{"compound": "ScGaAlP3", "space_group": "C222", "method": "HSE06", "excess enthalpy over a mechanical mixture of C222 Ga2AlP3 and C222 Sc2AlP3 [meV/atom]": 43.70}